Within MACE-MPA-0 (machine-learned potential), Rb2MgSiO4 (space group No. 121) is found to have a volume of the unit cell of 266.1 Å³ and a number of formula units Z of 2.

fluorite-type AuGa2 was studied in PBE+D3, where its cell volume V (Z = 4) equals 227.9 Å³ and its volume per atom equals 18.99 Å³.